Computed values

- As2Co2Tb [I4/mmm, no. 139]: DFT-r2SCAN volume of the conventional unit cell 157.0 Å³, number of formula units Z 2
- Ti4MoCN2 [P-6m2]: DFT-PBEsol unit-cell volume (Z = 1) 90.50 Å³